{"formula": "SrAs₄", "sg": "P4₁2₁2, No. 92", "xc": "r²SCAN+rVV10", "formation energy relative to the convex hull [meV per atom]": 112, "cohesive energy per atom [eV atom⁻¹]": 3.32, "D_calc [g/cm^3]": 4.36}
{"formula": "fluoride garnet Na₃Li₃In₂F₁₂", "xc": "DFT (r2SCAN)", "bulk/shear modulus ratio": 2.12, "compressional wave velocity [km s⁻¹]": 4.44, "S-wave velocity V_S [km s⁻¹]": 2.39, "Debye-averaged speed of sound [km s⁻¹]": 2.67, "T_D [K]": 342, "minimum lattice thermal conductivity [W/m-K]": 0.95}
{"formula": "PtPd₂In", "sg": "P4/mmm, No. 123", "xc": "DFT (LDA)", "DOS within ~0.2 eV of E_F [states/eV per atom]": 0.789, "average Fermi velocity [10⁵ m/s]": 3.717}
{"formula": "Cs3As2Br9", "sg": "P-3m1", "case": "neutral Br vacancy", "xc": "r²SCAN+rVV10", "net moment change per monovacancy (ΔM_vac) [Bohr magnetons]": 1}
{"formula": "TlTiO(PO4)", "sg": "Pna21", "xc": "DFT (r2SCAN)", "ΔE_f [eV atom⁻¹]": -2.57}
{"formula": "Co₃Si", "sg": "Pm3̄m, No. 221", "case": "biaxially strained by +1.5% in the (111) plane, cell otherwise fixed", "xc": "SevenNet-l3i5 (machine-learned potential)", "E_strained − E_unstrained [meV per atom]": 5.938, "mean in-plane stress σ_∥ (positive = tensile) [GPa]": 5.836}
{"formula": "InAl7N8", "sg": "Cm", "case": "(021) surface", "xc": "DFT (r2SCAN)", "γ_surf [J/m^2]": 2.16}
{"formula": "SrBi2B4O10", "sg": "P-1", "xc": "DFT (r2SCAN)", "rigidity modulus [GPa]": 34.4, "tensile modulus [GPa]": 86.4, "Poisson's ratio": 0.26, "D_calc [g/cm^3]": 5.61, "hydrostatic bulk modulus [GPa]": 52.1, "universal elastic anisotropy index": 2.3}
{"formula": "Cs₂RbCrH₆", "sg": "Fm3̄m, No. 225", "xc": "DFT (r2SCAN)", "electron effective mass [mₑ]": 0.79}
{"formula": "Ge₂SeS", "sg": "P2₁/m, No. 11", "xc": "r²SCAN+D4", "effective electron mass m_n* in the direction of lowest mass [mₑ]": 0.29, "largest principal value of the conduction-band effective mass tensor [mₑ]": 0.75, "energy separation to the next conduction band at the CBM [eV]": 1.16, "smallest splitting between the lowest and next conduction bands near the conduction band minimum [eV]": 0.00, "splitting between the spin-up and spin-down conduction band minima [eV]": 0.00, "hole effective mass in the lightest direction [mₑ]": 0.46}
{"formula": "Cu₄Au₃Zn₂", "sg": "P1̄, No. 2", "xc": "DFT (r2SCAN)", "R(450 nm) [%]": 48, "R(550 nm) [%]": 70, "R(633 nm) [%]": 85, "R(650 nm) [%]": 87}
{"formula": "graphite/1L-GaSe", "xc": "r²SCAN+rVV10 with HSE06 band edges", "remark": "this method failed a lab check: a barrier's change between two contacts, against spectra", "Schottky barrier height for electrons [eV]": 1.21, "Schottky barrier height for holes [eV]": 1.78}
{"formula": "Na₃Sr₃GaP₄", "sg": "P6₃mc, No. 186", "xc": "r²SCAN+SOC", "r2SCAN band gap with spin-orbit coupling [eV]": 1.07}
{"formula": "Rb2Ni3Se4", "sg": "Fddd", "xc": "DFT (r2SCAN)", "calculated VBM–CBM gap [eV]": 0.74}
{"formula": "La₂Y₂GePTe₂", "sg": "P2/m, No. 10", "xc": "PET-OMat-S (machine-learned potential)", "average volume per atom [A^3/atom]": 29.4}
{"formula": "Li₂ZnSnS₄", "sg": "I4̄2m, No. 121", "xc": "vdW-DF-C09", "second-order elastic constant C13 [GPa]": 35.19, "second-order elastic constant C33 [GPa]": 59.18, "second-order elastic constant C44 [GPa]": 21.96, "Poisson's ratio from the Hill-averaged bulk and shear moduli": 0.322, "longitudinal sound velocity v_l (polycrystalline) [km s⁻¹]": 4.756, "polycrystalline shear wave velocity [km s⁻¹]": 2.435}